DFT results

LaCuSn$_{2}$ in Cmcm, No. 63 by r²SCAN -> net magnetic moment 0.00 μB/formula unit
V$_{2}$GaO$_{6}$ in C2/m, No. 12 by optPBE-vdW (remark: another spin order may be lower) -> net magnetic moment 1.00 μB/formula unit
VPtTe$_{4}$ in P2/m, No. 10 by r2SCAN+rVV10 (remark: other calculations of this phase find no net moment) -> net magnetic moment 1.81 μB/formula unit
ZnNiTiO$_{4}$ in P4$_{1}$22, No. 91 by r2SCAN+U -> net magnetic moment 0.00 μB/formula unit
CdNi$_{2}$O$_{4}$ in Fd-3m, No. 227 by PBEsol (remark: another spin order may be lower) -> net magnetic moment 1.97 μB/formula unit
AgPtSe$_{2}$ in Fd-3m, No. 227 by r2SCAN+rVV10 -> net magnetic moment 0.00 μB/formula unit
HfZr$_{3}$O in R3, No. 146 by r²SCAN -> net magnetic moment 0.00 μB/formula unit
EuNb$_{2}$Si$_{2}$C in P4/mmm, No. 123 by r²SCAN -> net magnetic moment 6.68 μB/formula unit